Calculated properties

a-In–Ga–Zn–O (14.3 at.% In, 14.3 at.% Ga, 14.3 at.% Zn and 57.1 at.% O), sodium at the zinc position | HSE06 (remark: this method missed its lab check; a learned potential made the glass) | std. dev. over sites, vertical level vs. VBM, 0 → -1: 0.10 eV